Computed values

We ran r²SCAN on Rh7La3Ge2 (space group R-3m) and found that its calculated band gap is 0.00 eV.